According to r2SCAN, La2ZnO2 (space group I4/mmm) has a c-axis electron-phonon resistivity at 300 K of 269.4 μΩ cm and an electron-phonon mass enhancement parameter λ of 0.950.